First-principles data

* Cr<sub>6</sub>PdGa<sub>4</sub> [Cmc2<sub>1</sub>, no. 36]: DFT-r2SCAN mean atomic volume 15.1 Å^3/atom
* Nb<sub>6</sub>WZn [I4/mmm, no. 139]: HSEsol mean atomic volume 16.8 Å^3/atom
* C18H4Cl4As4S4 [P-1], -1.5% uniaxial strain along [001]: r2SCAN+D3(BJ) mean atomic volume 15.9 Å^3/atom
* NaCuZrSe<sub>2</sub>S [C2/m, no. 12]: DFT-r2SCAN mean atomic volume 21.3 Å^3/atom
* LaIrZn [P-6m2, no. 187]: DFT-HSE06 mean atomic volume 22.0 Å^3/atom
* Ta<sub>4</sub>Co<sub>3</sub> [P6/mmm, no. 191]: TPSS mean atomic volume 14.4 Å^3/atom
* PbAl2Sb2O7 [R32]: DFT-r2SCAN mean atomic volume 16.3 Å^3/atom
* WRe<sub>2</sub>C<sub>2</sub> [P6<sub>3</sub>/mmc, no. 194]: DFT-r2SCAN mean atomic volume 11.1 Å^3/atom